{"compound": "S2 Sn3 Te4", "space_group": "No. 156", "method": "r2SCAN+rVV10", "cell volume (Z = 1) [Å³]": 263.9, "volume per atom [Å³]": 29.33}
{"compound": "CsCdZn3As3", "space_group": "Pmm2", "method": "DFT (PBEsol)", "cell volume V [Å³]": 189.3, "number of atoms in the cell": 8}
{"compound": "As2 Bi1 Sc4 Te1", "space_group": "No. 65", "method": "DFT (r2SCAN)", "volume of the unit cell [Å³]": 374.8, "number of atoms in the cell": 16}
{"compound": "MgIn2Se4", "space_group": "R-3m", "method": "HSE06+D3", "volume of the conventional unit cell (hexagonal axes, 21 atoms) [Å³]": 547.3}
{"compound": "WSeTe", "space_group": "P-3m1", "method": "r2SCAN+rVV10", "cell volume V [Å³]": 139.2, "number of atoms in the cell": 6}
{"compound": "Y2FeAl6", "space_group": "Fm-3m", "method": "MACE-MPA-0 (machine-learned potential)", "unit-cell volume [Å³]": 654.9, "number of formula units Z": 4}
{"compound": "B1 chromium nitride", "method": "DFT (PBEsol)", "remark": "not the ground state", "cell volume V [Å³]": 66.43, "number of atoms in the cell": 8}
{"compound": "Cl4 Cr2 O2 Zn1", "space_group": "No. 8", "method": "r2SCAN+rVV10", "cell volume [Å³]": 690.5, "number of formula units Z": 4, "volume per atom [Å³]": 19.18}
{"compound": "TlSe-type InGaTe₂", "method": "DFT (PBE)", "unit cell volume [Å³]": 500.0, "number of atoms in the cell": 16}
{"compound": "Hg3ZrSe2Cl6", "space_group": "P21/c", "method": "r2SCAN+rVV10", "unit cell volume [Å³]": 646.3, "number of formula units Z": 2}
{"compound": "Ag1 Hg2 I5 Xe2", "space_group": "No. 8", "method": "r2SCAN+D4", "volume of the unit cell (Z = 4) [Å³]": 1842, "volume per atom [Å³]": 46.06}
{"compound": "ZrIrBi", "space_group": "F-43m", "method": "DFT (PBEsol)", "unit cell volume (12 atoms) [Å³]": 262.6, "volume per atom [Å³]": 21.88}
{"compound": "Lu3 S2", "space_group": "No. 166", "method": "DFT (r2SCAN)", "unit-cell volume (hexagonal axes) [Å³]": 329.8, "number of atoms in the cell": 15, "volume per atom [Å³]": 21.99}
{"compound": "As1 Co1 Ni1", "space_group": "No. 62", "method": "OFR2", "unit cell volume [Å³]": 142.8, "number of formula units Z": 4}
{"compound": "palladium(II) selenide (PdSe)", "space_group": "No. 225", "method": "DFT (r2SCAN)", "unit-cell volume [Å³]": 145.0, "number of atoms in the cell": 8}
{"compound": "cesium niobate (CsNbO₃)", "space_group": "No. 114", "method": "DFT (r2SCAN)", "conventional cell volume (40 atoms) [Å³]": 878.4}
{"compound": "Zn2Mg2S3Se", "space_group": "Pmm2", "method": "PET-OMat-S (machine-learned potential)", "volume of the conventional unit cell [Å³]": 180.0, "number of formula units Z": 1, "volume per atom [Å³]": 22.50}
{"compound": "Al3 Cu1 La1", "space_group": "No. 107", "method": "DFT (LDA)", "volume of the unit cell [Å³]": 187.4, "number of formula units Z": 2}
{"compound": "Al1 Cl6 Cs2 Na1", "space_group": "No. 225", "method": "LAK", "cell volume [Å³]": 1075, "number of formula units Z": 4, "volume per atom [Å³]": 26.87}
{"compound": "NaCl-type sodium iodide", "method": "AM05", "conventional cell volume [Å³]": 273.4, "number of formula units Z": 4}
{"compound": "zinc silicon nitride (ZnSiN₂)", "space_group": "No. 14", "method": "PET-MAD-S 1.6 (machine-learned potential)", "cell volume V (16 atoms) [Å³]": 173.1, "volume per atom [Å³]": 10.82}
{"compound": "Zr5Os", "space_group": "C2/m", "method": "r2SCAN+rVV10", "unit cell volume [Å³]": 252.2, "number of atoms in the cell": 12}
{"compound": "Al1 B3 N4", "space_group": "No. 215", "method": "PET-OMAD-S (machine-learned potential)", "volume of the unit cell (Z = 1) [Å³]": 55.74, "volume per atom [Å³]": 6.967}
{"compound": "cadmium selenate (CdSeO₄)", "space_group": "No. 63", "method": "DFT (PBE)", "unit cell volume [Å³]": 364.3, "number of atoms in the cell": 24, "volume per atom [Å³]": 15.18}